Simulation summary

DD-RSH-CAM predicts that F vacancy in rutile MgF2 (space group P42/mnm) has an emission width at 300 K (hole capture at charge 0) of 0.91 eV.